Compound  Symmetry  Functional  Remark  Log moment slope with log volume  Hydrostatic bulk modulus [GPa]
Pt2NiIn  P4/mmm  r²SCAN  -  1.42  199
Pr4Mn2As5  P-3m1, #164  r²SCAN  4f moments left out  0.36  73.0
Ti4TaRu  C2/m  r²SCAN  -  14.1  154
Ni5Rh2Ir  I4/mmm, #139  r²SCAN  -  2.14  229
Ti4WCo5  P4/mmm, #123  r²SCAN  -  1.64  178
TaMnP  Pnma  r²SCAN  -  2.39  199
ZrMnNiSi2  I-4m2  r²SCAN  -  1.83  144
GaTi2V2S8  Imm2, #44  r²SCAN  -  0.24  70.2
Ba2Fe2Ti4O13  C2/m  r²SCAN+U  -  0.03  138
Li3Nb4O12  P1  r²SCAN  -  0.17  95.3
RuRhPt4  P4/mmm, #123  r²SCAN  -  2.74  271
Ti4NiIr3  I4/mmm, #139  r²SCAN  -  9.51  217